According to r²SCAN, Sr₂CuFeO₃S in P4/nmm, No. 129 has a net magnetic moment μ of 0.00 μ_B/atom. According to r²SCAN+rVV10, Hf₃Sn₅O₁₆ in C2, No. 5 has a net magnetic moment μ of 0.00 μ_B/atom.